crystal; symmetry; method; result
VCr3; Cmcm; r²SCAN; "average Bader volume of V 11.6 Å^3; average Bader volume of Cr 13.3 Å^3"
ScHfFeRu; P4mm; r²SCAN; "average Bader volume of Sc 10.6 Å^3; average Bader volume of Hf 13.8 Å^3; average Bader volume of Fe 19.1 Å^3; average Bader volume of Ru 22.3 Å^3"